| compound | theory | remark | result |
|---|---|---|---|
| film of ZnSnP2 (110) on HgCdTe2 (100) [zincblende (110)] | r2SCAN+rVV10 with HSE06 band edges | - | conduction band offset ΔE_c (positive if lower in HgCdTe2) 1.27 eV |
| film of CdGeAs2 (101) on AgAlSe2 (101), lattice match 2 | r2SCAN+rVV10 with HSE06 band edges | this method missed its lab check | conduction band offset ΔE_c (positive if lower in AgAlSe2) -1.19 eV |
| I-42d ZnGeP2(101) on I-42d CuGaSe2(101), fit 2 | r2SCAN+rVV10 | this method missed its lab check | conduction band offset ΔE_c (positive if lower in CuGaSe2) 0.66 eV |